DFT results

Bi2 O2 Sr2 Te3 [C2/m] by r2SCAN (remark: doubtful) -> hole effective mass (harmonic mean over directions) 0.277 m0
Ca3 Cd1 O4 [Pm-3m] by LDA -> hole effective mass (harmonic mean over directions) 0.824 m0
K2AgRhH6 [P-3m1] by PBEsol (remark: doubtful) -> hole effective mass (harmonic mean over directions) 1.124 m0
Cd3 Mg1 Se1 Te3 [Pmm2] by vdW-DF-cx -> hole effective mass (harmonic mean over directions) 0.209 m0
B1 Cl1 O3 Sn2 [P321] by PBEsol -> hole effective mass (harmonic mean over directions) 0.978 m0
As4 Ca3 Cu2 Mg2 [P-3m1] by PBEsol (remark: doubtful: the gap is so narrow that the bands may be inverted) -> hole effective mass (harmonic mean over directions) 0.122 m0
F5 Ga1 Ni1 [Immm] by HLE17 (remark: doubtful) -> hole effective mass (harmonic mean over directions) 8.008 m0
Ag1 Na2 O4 P1 [I-42m] by mBJ -> hole effective mass (harmonic mean over directions) 2.224 m0